Computed values

1. orthorhombic LaTiO₃ (Pnma, no. 62): PBE volume of the conventional unit cell 250.2 Å³, number of formula units Z 4
2. monoclinic GaSc₂In₂N₅ (C2/m, no. 12): PET-OMAD-S (machine-learned potential) volume of the conventional unit cell 228.2 Å³, number of formula units Z 2
3. ilmenite TiFeO3 (R-3): PBE+U volume of the conventional unit cell (hexagonal axes) 326.7 Å³, number of formula units Z 6, volume per atom 10.89 Å³
4. cubic LaAlO3 (Pm-3m): PBE+D4 volume of the conventional unit cell (5 atoms) 54.18 Å³